Simulation summary

PBEsol gives Ti4TaC2N3 (space group R3m) a unit-cell volume (hexagonal axes, Z = 3) of 294.1 Å³ and a volume per atom of 9.804 Å³. SevenNet-0 (machine-learned potential) predicts that NiIn2 (space group I4/mcm) has a unit-cell volume of 234.5 Å³ and a number of formula units Z of 4. HSE06 gives Ba2GaO4 (space group I4/mmm) a unit-cell volume (Z = 2) of 213.4 Å³ and a volume per atom of 15.24 Å³. PET-OMat-S (machine-learned potential) predicts that MgZrPdCu (space group F-43m) has a unit-cell volume (Z = 4) of 272.4 Å³ and a volume per atom of 17.02 Å³. r2SCAN predicts that Sc3AgN (space group Pm-3m) has a unit-cell volume (Z = 1) of 86.45 Å³. MACE-MPA-0 (machine-learned potential) gives La4SnSe3 (space group I4/mmm) a unit-cell volume of 484.1 Å³, a number of atoms in the cell of 16 and a volume per atom of 30.25 Å³. r2SCAN predicts that MnFeO3 (space group R3c) (remark: not the ground state) has a unit-cell volume (hexagonal axes) of 301.4 Å³ and a number of atoms in the cell of 30. r²SCAN+rVV10 gives PbLa4Se3 (space group I4/mmm) a unit-cell volume of 483.7 Å³ and a number of atoms in the cell of 16. PET-OMat-S+D3(BJ) (machine-learned potential) predicts that Sr2InTaO6 (space group C2/m) has a unit-cell volume (Z = 2) of 271.9 Å³. PET-MAD-S 1.6+D3(BJ) (machine-learned potential) predicts that LaY3Cu4S4Te4 (space group P1) has a unit-cell volume of 348.0 Å³ and a number of atoms in the cell of 16. optB88-vdW gives Mn5Pd (space group P-62m) a unit-cell volume of 68.17 Å³ and a number of formula units Z of 1. PET-OMAD-S (machine-learned potential) predicts that bcc vanadium has a unit-cell volume of 25.88 Å³ and a number of atoms in the cell of 2. r2SCAN gives SrZn2As2 (space group P-3m1) a unit-cell volume of 111.8 Å³ and a number of formula units Z of 1. HSE06 gives Cd2MoWO8 (space group I-4) a unit-cell volume of 304.1 Å³ and a number of formula units Z of 2. r²SCAN+D3(BJ)-ATM gives Y2O2BrI (space group P4mm) a unit-cell volume (6 atoms) of 132.8 Å³ and a volume per atom of 22.14 Å³. r2SCAN gives La5AuS8 (space group I-4) a unit-cell volume (Z = 2) of 664.9 Å³ and a volume per atom of 23.75 Å³. MACE-MPA-0 (machine-learned potential) gives WRu3O8 (space group R-3) a unit-cell volume (hexagonal axes, Z = 3) of 369.2 Å³. r²SCAN-L predicts that Hf2CO (space group P4/mmm) has a unit-cell volume (Z = 1) of 47.96 Å³. PBEsol predicts that CuAl2-type AgIn2 has a unit-cell volume (Z = 4) of 261.3 Å³ and a volume per atom of 21.78 Å³. BEEF-vdW predicts that BiSbGeO5 (space group Cm) has a unit-cell volume (32 atoms) of 489.0 Å³. PBEsol gives MgCd2ZnTe4 (space group R3m) a unit-cell volume (hexagonal axes, 24 atoms) of 776.2 Å³ and a volume per atom of 32.34 Å³. r2SCAN predicts that NaCuSe (space group P63/mmc) has a unit-cell volume (Z = 2) of 119.4 Å³. r²SCAN+rVV10 predicts that Ru2Se3S (space group P2_1) has a unit-cell volume of 202.4 Å³ and a number of atoms in the cell of 12. vdW-DF-cx predicts that ZnAl2S4 (space group Fd-3m) has a unit-cell volume of 1018 Å³ and a number of atoms in the cell of 56.